Simulation summary

r2SCAN gives hexagonal Co₅As₂ in #185 a mean Bader charge (Co) of 0.14 e and a mean Bader charge (As) of -0.35 e.
r2SCAN gives the (11-20) surface plane of rhombohedral ZnRh₂Ba in #166 (4.4 Å thick) a density of states within about 0.2 eV of the Fermi level of 1.073 states/eV per atom.
r2SCAN predicts that tetragonal Au₅Mn in #123 has an interband ε2 (3 eV) of 8.8 and an interband ε2 (5 eV) of 5.2.
r²SCAN+rVV10 gives Y2PbAt2 in R-3m a distance to the next valence band of 0.00 eV.